First-principles data

Within HSE, C₁₅H₇FO₂ (space group P1̄) is found to have a calculated direct band gap of 2.82 eV and a calculated fundamental gap including spin–orbit effects of 2.77 eV.
Within r2SCAN+rVV10 with HSE06 band edges, a ZrTe₂(0001)/RbAlF₄(001) Schottky contact (remark: this method failed a lab check: a barrier's change between two metals on one substrate) is found to have an electron injection barrier of 7.05 eV and a hole injection barrier of 2.61 eV.
Cs₂NaInI₄ (space group P2/m) (+3% biaxial strain in the (001) plane, other dimensions held) was studied in LDA, where its strain energy equals 7.790 meV/atom and its average in-plane stress (tensile positive) equals 0.903 GPa.
Na₃Sr₂UTe₆ (space group C2/m) was studied in r2SCAN+rVV10, where its shortest U–Te distance equals 3.00 Å, its shortest Na–Te distance equals 3.17 Å and its shortest Sr–Te distance equals 3.28 Å.
ordered SnTe₀.₂₅Se₀.₇₅ (space group Pm) was studied in HSE, where its calculated bandgap equals 0.86 eV.
Within r2SCAN+rVV10, RbBiS₂ (space group R3m) is found to have an atomic volume of 28.4 Å^3/atom.
Within HSE, dittmarite-type NH₄CoPO₄·H₂O is found to have a maximum magnitude of the atomic-sphere moment μ(Co) of 2.62 μ_B.
HfPtS₂Se₂ (space group P3m1) was studied in rVV10, where its lowest zone-centre optic mode frequency (negative when imaginary) equals 25.14 cm⁻¹.
C₆H₁₄ClNO₃Zn (space group P1̄) was studied in r2SCAN+rVV10, where its principal component of the electric field gradient at the nitrogen site equals -9.17 ×10²¹ V/m², its EFG asymmetry (N) equals 0.01, its magnitude of the N quadrupole coupling constant equals 4.53 MHz, its highest nuclear quadrupole resonance frequency of nitrogen equals 3.41 MHz, its principal component of the electric field gradient at the zinc site equals -5.40 ×10²¹ V/m² and its EFG asymmetry (Zn) equals 0.33.
Within HSE06+SOC, electrons in NaNbN2 (space group R-3m) is found to have a peak relaxation-time-normalized power factor at 300 K of 12 ×10¹⁰ W/(m K² s), a peak relaxation-time-normalized power factor at 600 K of 42 ×10¹⁰ W/(m K² s) and a peak relaxation-time-normalized power factor at 900 K of 86 ×10¹⁰ W/(m K² s).
Within r²SCAN, Sc₅ZrIn₃ (space group P6₃/mcm) is found to have a resistivity–mean free path product along the worst axis of 73.3 ×10⁻¹⁶ Ω m² and a current spin polarisation P of 34 %.
Fm-3m Ag(111) on R-3m B6As(0001) was studied in r2SCAN+rVV10 (remark: this method failed a lab check: work of separation), where its work per unit area to separate the interface into two free surfaces equals 2.23 J m⁻².
Within r²SCAN, Ti₂Sn₃ (space group Cmce) is found to have a density of electronic states at εF of 0.39 per eV per atom.
Within r2SCAN+rVV10, KMgCrTe₃ (space group P2₁/m) is found to have a shortest Mg–Te distance of 2.69 Å, a shortest Cr–Te distance of 2.71 Å and a shortest K–Te distance of 3.49 Å.
Within r2SCAN shifted to the HSE06 gap, Sr₂PdO₃ (space group Immm) is found to have a calculated blueshift of the absorption onset from the bandgap of 1.43 eV, a lowest photon energy with direct absorption coefficient α_dir ≥ 10 μm⁻¹ of 3.56 eV, a direct optical absorption coefficient α at λ = 589 nm of 0.00 per μm and a theoretical maximum power conversion efficiency of a 0.5 μm thick solar cell from direct absorption of 2.1 %.
Within r2SCAN+SOC, Ca2Mn2C3 (space group C2/m) is found to have an anisotropy constant K of 0.34 MJ/m³ and a magnetic anisotropy energy (MAE) of 0.097 meV per magnetic atom.